First-principles data

Within r2SCAN with spin–orbit coupling, n-type conduction in tetragonal CuIn5Se4S4 (P-42m) (remark: The undoped crystal's own electrons and holes change the coefficient by 10 μV/K or more up to 10¹⁸ per cm³ at 900 K, and the second set's often at heavier doping and lower temperature too. Those values hang on the gap, and on giving electrons and holes the same relaxation time. r2SCAN usually makes a gap too narrow. HSE06 gives these bands a gap of 1.34 eV) is found to have a Seebeck coefficient at room temperature and a carrier concentration of 1e+18 cm⁻³ of -253 μV/K, a Seebeck coefficient at room temperature and a carrier concentration of 1e+19 cm⁻³ of -96 μV/K and a Seebeck coefficient at room temperature and a carrier concentration of 1e+20 cm⁻³ of -28 μV/K.